monoclinic NHS2O4F2 in P21 | r2SCAN+rVV10 | effective electron mass at 2° to the [10−1] direction 0.69 m₀ | effective electron mass at 13° to the [101] direction 0.71 m₀ | electron m* (∥ b) 0.74 m₀
orthorhombic CuCs2Br4 in Pnma | r2SCAN+rVV10 | effective electron mass in the c direction 12 m₀ | electron m* (∥ b) 40 m₀